With r²SCAN, we obtain for Ba2Cu3Si (P6/mmm) a magnetic moment per formula unit of 0.00 μB.

With r²SCAN, we obtain for LaPd2Si2 (I4/mmm) a magnetic moment per formula unit of 0.00 μB.

Calculations on Nb20Co3Pt6Al (Pm) with r²SCAN (remark: the magnetic order is undecided) yield a magnetic moment per formula unit of 1.48 μB.

Calculations on GdNi5 (P6/mmm) with r²SCAN yield a magnetic moment per formula unit of 5.19 μB.

Calculations on V2Fe3 (I4/mmm) with r²SCAN yield a magnetic moment per formula unit of 3.97 μB.

Calculations on Ca3Co16SnO32 (R3m) with r²SCAN+U yield a magnetic moment per formula unit of 0.00 μB.

Calculations on Ca4Sb2Te (I-42d) with r²SCAN yield a magnetic moment per formula unit of 0.00 μB.

Calculations on GdClF2 (Cmcm) with r²SCAN (remark: the magnetic order is undecided) yield a magnetic moment per formula unit of 7.0 μB.

With r²SCAN, we obtain for geikielite (MgTiO3) (R-3) a magnetic moment per formula unit of 0.00 μB.

Calculations on SrAlTcO6 (F-43m) with r²SCAN yield a magnetic moment per formula unit of 0.00 μB.

Calculations on Cs3CeU2S6 (C2/m) with r²SCAN+rVV10 yield a magnetic moment per formula unit of 0.00 μB.

With r²SCAN, we obtain for Hf15MoO32 (P1) (remark: the magnetic order is undecided) a magnetic moment per formula unit of 2.00 μB.

With TM, we obtain for Ta5Fe (P4/mmm) (remark: other calculations of this phase find no net moment) a magnetic moment per formula unit of 0.50 μB.

With GGA-PBEsol, we obtain for Fr2MnI6 (Fm-3m) a magnetic moment per formula unit of 3.02 μB.

With LC-ωPBE, we obtain for FeF4 (Cmmm) (remark: not the ground state) a magnetic moment per formula unit of 0.00 μB.

Calculations on cation-ordered wurtzite Zn3WN4 with HSE yield a magnetic moment per formula unit of 0.00 μB.

Calculations on BaSr3Zr4O12 (I4mm) with r²SCANh yield a magnetic moment per formula unit of 0.00 μB.

With r²SCAN+U, we obtain for CsV2P5O16 (Pc) a magnetic moment per formula unit of 4.00 μB.

With HSE, we obtain for hexagonal Gd2O2S (P-3m1) (remark: other calculations of this phase find no net moment) a magnetic moment per formula unit of 14.0 μB.

Calculations on Sc3CoIn2 (P4/mmm) with mBEEF yield a magnetic moment per formula unit of 0.50 μB.

Calculations on CsNa3Li12Ge4O16 (I4/m) with r²SCAN yield a magnetic moment per formula unit of 0.00 μB.

Calculations on CeSn4As5 (R-3m) with r²SCAN (remark: the magnetic order is undecided) yield a magnetic moment per formula unit of 1.02 μB.

With GGA-PBE, we obtain for Mn3ZnSSe3 (Pm) (remark: another spin order may be lower) a magnetic moment per formula unit of 14.99 μB.

Calculations on Tm11S14 (P-1) with r²SCAN (remark: 4f moments left out) yield a magnetic moment per formula unit of 0.00 μB.